Computed values

Task: estimate the r2SCAN+rVV10 result for BaZn (space group P63/mmc).
Answer: E_coh per atom 2.13 eV per atom and mass density 4.32 g cm⁻³

Q: What does r2SCAN+rVV10 give for FeO8S2 (space group C2/m)?
A: The E_coh per atom is 4.40 eV per atom and the mass density is 3.21 g cm⁻³.

Task: estimate the r2SCAN+rVV10 result for LaOSr (space group C2/m).
Answer: E_coh per atom 5.04 eV per atom and mass density 3.59 g cm⁻³

Q: What does r2SCAN+rVV10 give for As2CLa6 (space group P21/c)?
A: The E_coh per atom is 5.22 eV per atom and the mass density is 6.37 g cm⁻³.